Simulation summary

| crystal | symmetry | system | functional | remark | result |
|---|---|---|---|---|---|
| BaRuZn₂Ga | P4/mmm | (110) surface plane, top layer 2 Zn, then BaRuGa | DFT-r2SCAN | - | work function 3.82 eV |
| CrB-type VB | Cmcm | holes | HSE06+SOC | - | S (300 K, doping 1e+18 cm⁻³) -18 μV K⁻¹; S (300 K, doping 1e+19 cm⁻³) -18 μV K⁻¹; S (300 K, doping 1e+20 cm⁻³) -19 μV K⁻¹; S (300 K, doping 1e+21 cm⁻³) -20 μV K⁻¹ |
| TiZrSSe₃ | P3m1 | - | BEEF-vdW | - | average volume per atom 25.4 Å³/atom |
| LiFeO₃ | Pnna | (100) surface plane, t_film = 9.5 Å | DFT-PBEsol | not the ground state | surface energy per unit area 0.95 J m-2 |